{"formula": "InAlO₃", "sg": "P6₃/mmc, hexagonal", "case": "neutral O vacancy (VO), O-rich regime", "xc": "r2SCAN", "formation energy [eV]": 5.0}
{"formula": "Mg₂YSnN", "sg": "P4/mmm, tetragonal", "case": "neutral Sn on the Mg site (SnMg), 30-atom cell, μi = μi(pure element)", "xc": "r2SCAN", "formation energy [eV]": 2.5}
{"formula": "BaNbAs", "sg": "P4/nmm", "case": "neutral As vacancy, 48-atom cell, from the pure elements", "xc": "HSE06", "remark": "doubtful: it includes the strain energy of another functional's geometry", "formation energy [eV]": 4.9}
{"formula": "ordered AlP₀.₁₂₅As₀.₈₇₅", "sg": "R3, rhombohedral", "case": "neutral interstitial P (Pᵢ), 64-atom cell, μi = μi(pure element)", "xc": "MACE-MPA-0 (machine-learned potential)", "formation energy [eV]": 1.5}
{"formula": "BaGaSbF", "sg": "P4/nmm, tetragonal", "case": "neutral N interstitial (Nᵢ), 32-atom cell, μi = μi(pure element)", "xc": "HSE06", "remark": "doubtful: it includes the strain energy of another functional's geometry", "formation energy [eV]": 1.1}
{"formula": "Sr₂Cu₄ZnSi₃", "sg": "P4̄m2, tetragonal", "case": "neutral Si vacancy (VSi) (5-fold site), 30-atom cell, μi = μi(pure element)", "xc": "PBEsol", "formation energy [eV]": 1.7}
{"formula": "Ta2Nb4C3N3", "sg": "P-3m1", "case": "neutral C interstitial, 48-atom cell, from the pure elements", "xc": "HSE06", "remark": "doubtful: it includes the strain energy of another functional's geometry", "formation energy [eV]": 4.4}
{"formula": "Ti₇Al₆", "sg": "R3̄m, rhombohedral", "case": "neutral Ti vacancy (VTi) (14-fold site), titanium-rich, 52 atoms/cell", "xc": "PBEsol", "formation energy [eV]": 2.2}
{"formula": "ordered CoNiSi₁.₅Ge₂.₅", "sg": "Cm, monoclinic", "case": "neutral Si vacancy (VSi) (site 3 of 3), 36-atom cell, μi = μi(pure element)", "xc": "PBEsol", "formation energy [eV]": 1.8}
{"formula": "Rh₂PtIn", "sg": "P4/mmm, tetragonal", "case": "neutral Pt vacancy (VPt), 32-atom cell, μi = μi(pure element)", "xc": "rMS-RPBEl", "remark": "doubtful: it includes the strain energy of another functional's geometry", "formation energy [eV]": 2.0}
{"formula": "ordered BaMg₀.₅Zn₁.₅Al₂", "sg": "P4̄m2, tetragonal", "case": "neutral Zn vacancy (VZn) (4-fold site), 30-atom cell, μi = μi(pure element)", "xc": "r2SCAN", "formation energy [eV]": 1.7}
{"formula": "In6AlPSb6", "sg": "P1", "case": "neutral In vacancy (site 2 of 6), 28-atom cell, from the pure elements", "xc": "LDA", "remark": "doubtful: it includes the strain energy of another functional's geometry", "formation energy [eV]": 2.9}
{"formula": "AlZr3N2", "sg": "P63/mmc", "case": "neutral N vacancy, N-rich", "xc": "r2SCAN", "formation energy [eV]": 4.0}
{"formula": "ordered Mg₀.₂₅Hg₀.₇₅Se₀.₅Te₀.₅", "sg": "Cmm2, orthorhombic", "case": "neutral interstitial Hg (Hgᵢ), 32-atom cell, μi = μi(pure element)", "xc": "HSE06", "remark": "doubtful: it includes the strain energy of another functional's geometry", "formation energy [eV]": 1.8}
{"formula": "In₂Ga₅As₆Sb", "sg": "Imm2, orthorhombic", "case": "neutral Ga on the As site (GaAs) (site 4 of 6), 28-atom cell, μi = μi(pure element)", "xc": "r2SCAN", "formation energy [eV]": 2.2}
{"formula": "MnFeSi", "sg": "P3m1, trigonal", "case": "neutral Si on the Fe site (SiFe) (next to 2 Mn and 6 Si), 36-atom cell, μi = μi(pure element)", "xc": "MS1", "remark": "not the ground state; doubtful: it includes the strain energy of another functional's geometry", "formation energy [eV]": 2.5}
{"formula": "TaWSSe₃", "sg": "P3m1, trigonal", "case": "neutral W vacancy (VW) (next to 6 Se), 36-atom cell, μi = μi(pure element)", "xc": "r2SCAN", "remark": "doubtful: it includes the strain energy of another functional's geometry", "formation energy [eV]": 5.1}
{"formula": "α-nickel molybdate", "sg": "C2/m, monoclinic", "case": "neutral Mo vacancy (VMo), Mo-rich chemical potentials, position 4i, (x, y, z) = (0.22, 0, 0.86)", "xc": "r2SCAN+U", "formation energy [eV]": 10.4}
{"formula": "Sr₂LuBiO₆", "sg": "C2/m, monoclinic", "case": "neutral interstitial Sr (Srᵢ), 30-atom cell, μi = μi(pure element)", "xc": "SevenNet-0 (machine-learned potential)", "formation energy [eV]": 0.5}
{"formula": "Cs₂PbCl₂At₂", "sg": "I4/mmm, tetragonal", "case": "neutral At on the Cl site (AtCl), 35-atom cell, μi = μi(pure element)", "xc": "PBEsol", "formation energy [eV]": 1.4}
{"formula": "InGa₂Sb₃", "sg": "Cc, monoclinic", "case": "neutral Sb vacancy (VSb), under Sb-rich growth conditions, 4a site at x = 0.37, y = 0.41, z = 0.11", "xc": "r2SCAN+rVV10", "formation energy [eV]": 2.6}
{"formula": "Mg₄LaGa₃", "sg": "P4/mmm, tetragonal", "case": "neutral Ga vacancy (VGa) (8-fold site), 32-atom cell, μi = μi(pure element)", "xc": "OFR2", "remark": "doubtful: it includes the strain energy of another functional's geometry", "formation energy [eV]": 1.4}
{"formula": "CsRbAg2HfSe4", "sg": "P2", "case": "neutral Ag vacancy (site 2 of 2), 36-atom cell, from the pure elements", "xc": "TM", "remark": "doubtful: it includes the strain energy of another functional's geometry", "formation energy [eV]": 1.2}
{"formula": "NbW₄CrN₆", "sg": "P6̄m2, hexagonal", "case": "neutral W vacancy (VW) (site 2 of 2), 48-atom cell, μi = μi(pure element)", "xc": "r2SCAN", "remark": "not the ground state; doubtful: it includes the strain energy of another functional's geometry", "formation energy [eV]": -1.4}